First-principles data

crystal, space group, functional, zero-frequency electronic refractive index (directional average)
ScLiSe₂, "P3̄m1, #164", DFT-PBEsol, 3.005